Calculated properties

crystal, symmetry, functional, calculated band gap [eV]
EuSeO3, Pnma, hybrid DFT (HSE06), 1.78
triclinic C24H36N2NiO8, "P1, #1", r²SCAN+rVV10, 2.86
triclinic C8H9NO, "P-1, #2", hybrid DFT (HSE06), 4.39
Ruddlesden-Popper F7K3Ni2, -, hybrid DFT (HSE06), 6.30